compound  symmetry  theory  electron effective mass along [010] [mₑ]  effective mass of electrons at an angle of 14° to the normal of the ab plane [mₑ]  effective mass m$_{n}$* for electrons 14° away from the a axis [mₑ]
YPS4  P21/c  r2SCAN+rVV10  1.2  1.2  2.4